InNbO₃ (P4mm) by DFT-PBEsol (remark: doubtful: it relaxed to a cell whose proportions differ from the given one's by over 8%) -> volume of the conventional unit cell 75.24 Å³, number of atoms in the cell 5
Cu2GeTe3 (Pm) by rev-vdW-DF2 -> volume of the conventional unit cell 292.0 Å³, number of formula units Z 2, volume per atom 24.33 Å³
UNS (P4/nmm) by DFT-r2SCAN -> volume of the conventional unit cell (6 atoms) 95.16 Å³, volume per atom 15.86 Å³
TiSiP (P4/nmm) by SevenNet-l3i5 (machine-learned potential) -> volume of the conventional unit cell 89.63 Å³, number of atoms in the cell 6, volume per atom 14.94 Å³
Co₂FePb (Fm-3m) by DFT-r2SCAN -> volume of the conventional unit cell (16 atoms) 224.3 Å³
Rb2PaF6 (P-31m) by DFT-r2SCAN -> volume of the conventional unit cell 200.2 Å³, number of atoms in the cell 9, volume per atom 22.24 Å³
Ca₆TiO₈ (Fm-3m) by DFT-HSE06 -> volume of the conventional unit cell (60 atoms) 835.8 Å³
SrCaZn₂Sn₂ (C2/m) by DFT-PBEsol -> volume of the conventional unit cell 301.6 Å³, number of formula units Z 2